DFT results

With Boltzmann equation in the hybrid HSE06, we obtain for Ba2GeO4 (space group P21/c) (temperature: 300) an average lattice thermal conductivity at 300 K (HSE06) of 1.02 W/m-K, a lattice thermal conductivity along the least conductive direction at 300 K (BTE, HSE06) of 0.85 W/m-K, a ratio of maximum to minimum directional lattice thermal conductivity at 300 K from the Boltzmann transport equation with HSE06 of 1.52, a mean relative phonon linewidth at 300 K (BTE, HSE06) of 5.39 % and a ratio of coherences' conductivity κ_C to total lattice thermal conductivity at 300 K (Boltzmann equation, HSE06) of 36.43 %.